Calculated properties

DFT (PBEsol) run on Cu2CdSnO4 (space group P-31m, no. 162) finished: volume of the unit cell = 330.8 Å³, number of atoms in the cell = 24
PET-OMat-S (machine-learned potential) run on Hg2CdSeTe2 (space group Cm, no. 8) finished: volume of the unit cell = 415.5 Å³, number of formula units Z = 2